Simulation summary

Q: What does derived from AMSET without the carriers' screening of phonons (r²SCAN's bands fitted to HSE06's, with spin-orbit coupling), and from the phonons' Boltzmann equation (r²SCAN) give for SrP₂ [P2₁/c, #14]?
A: The peak figure of merit with electrons at 600 K for the lattice scaled from 300 K is 0.282.

Task: estimate the derived from AMSET without the carriers' screening of phonons (r²SCAN's bands fitted to HSE06's, with spin-orbit coupling), and from the phonons' Boltzmann equation (r²SCAN) result for sulvanite NbCu₃Te₄ (temperature: 300).
Answer: peak figure of merit with electrons at 600 K for the lattice scaled from 300 K 0.78